At the r2SCAN level, ZnIn6Ga [Amm2] shows a N(EF) of 0.41 per eV per atom.
According to HSE12, Gd₄Rb₃CsS₈ [R-3m] (cell parameters taken from CsRb₃Gd₄Se₈) has a computed band-gap energy of 3.5 eV.
At the r²SCAN+U+rVV10 level, VInCdCl₆ [C2] shows a Nv at 300 K of 2.1e+19 cm⁻³, an energy separation to the next valence band of the same spin of 0.80 eV and an energy distance to the opposite-spin VBM of 0.03 eV.
At the r2SCAN level, ZrF4 [P42/m] shows a me* in the ab plane of 3.5 m_e and a conduction-band effective mass along c of 1.9 m_e.